{"formula": "Ta7W5", "sg": "P4/mmm", "xc": "isotropic Eliashberg theory in r2SCAN", "r2SCAN-based critical temperature within the isotropic Migdal–Eliashberg formalism [K]": 1.7}